| formula | symmetry | method | remark | formation energy [eV per atom] |
|---|---|---|---|---|
| trigonal BeHg7SSe7 | P3m1, no. 156 | DFT (LDA) | doubtful: it includes the strain energy of another functional's geometry | -0.2 |
| tetragonal CaLa4S5 | I4/m, no. 87 | r2SCAN+rVV10 | - | -2.4 |